Compound, Space group, Functional, Remark, Result
ordered RuAs1.5P0.5, Pm, DFT (r2SCAN), signs depend on the cell's orientation, "piezoelectric polarisation per unit strain, e11 -0.04 C/m²; piezoelectric polarisation per unit strain, e12 -0.09 C/m²; piezoelectric polarisation per unit strain, e13 -0.05 C/m²; piezoelectric polarisation per unit strain, e15 0.00 C/m²; piezoelectric polarisation per unit strain, e24 -0.07 C/m²; piezoelectric polarisation per unit strain, e26 -0.11 C/m²"
Tm3Au3Sb4, I-43d, DFT (r2SCAN), signs depend on the cell's orientation, "piezoelectric polarisation per unit strain, e14 -1.05 C/m²"
InAl2As3, Cc, r²SCAN+rVV10 and r²SCAN, signs depend on the cell's orientation, "piezoelectric polarisation per unit strain, e31 0.01 C/m²; piezoelectric polarisation per unit strain, e32 0.03 C/m²; piezoelectric polarisation per unit strain, e33 -0.04 C/m²; piezoelectric polarisation per unit strain, e35 0.00 C/m²"
Cd2OS, I-42d, DFT (r2SCAN), signs depend on the cell's orientation, "piezoelectric polarisation per unit strain, e14 -0.59 C/m²; piezoelectric polarisation per unit strain, e36 -0.55 C/m²"
BaLaZnNbO6, P1, DFT (r2SCAN), signs depend on the cell's orientation, "piezoelectric polarisation per unit strain, e31 -0.13 C/m²; piezoelectric polarisation per unit strain, e32 -0.61 C/m²; piezoelectric polarisation per unit strain, e33 -1.45 C/m²; piezoelectric polarisation per unit strain, e34 0.59 C/m²; piezoelectric polarisation per unit strain, e35 0.01 C/m²; piezoelectric polarisation per unit strain, e36 0.08 C/m²"
barium tantalum tungsten oxide Ba4Ta2WO12, R3m, DFT (r2SCAN), signs depend on the cell's orientation, "piezoelectric polarisation per unit strain, e15 -0.30 C/m²; piezoelectric polarisation per unit strain, e22 -0.16 C/m²; piezoelectric polarisation per unit strain, e31 -0.20 C/m²; piezoelectric polarisation per unit strain, e33 -0.17 C/m²"
ordered Mg0.5Hg0.5Se, Pmn21, r²SCAN+rVV10 and r²SCAN, signs depend on the cell's orientation, "piezoelectric polarisation per unit strain, e15 -0.24 C/m²; piezoelectric polarisation per unit strain, e24 -0.22 C/m²; piezoelectric polarisation per unit strain, e31 -0.29 C/m²; piezoelectric polarisation per unit strain, e32 -0.20 C/m²; piezoelectric polarisation per unit strain, e33 0.34 C/m²"
MgGa2TeSe3, P1, r²SCAN+rVV10 and r²SCAN, signs depend on the cell's orientation, "piezoelectric polarisation per unit strain, e31 0.00 C/m²; piezoelectric polarisation per unit strain, e32 0.04 C/m²; piezoelectric polarisation per unit strain, e33 -0.02 C/m²; piezoelectric polarisation per unit strain, e34 0.01 C/m²; piezoelectric polarisation per unit strain, e35 -0.05 C/m²; piezoelectric polarisation per unit strain, e36 0.16 C/m²"